{"formula": "MnV11N6H2", "sg": "Imm2, #44", "xc": "r2SCAN+DMFT at 600 K, paramagnetic", "mass enhancement by DMFT": 1.34, "instantaneous local moment by DMFT [μB]": 2.02, "lasting local moment by DMFT [μB]": 0.49, "paramagnet's gap by DMFT [eV]": 0.0}
{"formula": "NaEuNb2O6", "sg": "Fm-3m, #225", "xc": "r2SCAN+DMFT at 600 K with no 4f levels on divalent Eu", "mass enhancement by DMFT": 1.20}
{"formula": "SrNbO3", "sg": "Pnma, #62", "xc": "PBEsol+DMFT at 600 K, paramagnetic", "mass enhancement by DMFT": 1.27, "electronic heat capacity coefficient γ by DMFT, per formula unit [mJ/(mol K²)]": 5.3, "instantaneous local moment by DMFT [μB]": 1.494, "lasting local moment by DMFT [μB]": 0.20, "paramagnet's gap by DMFT [eV]": 0.0}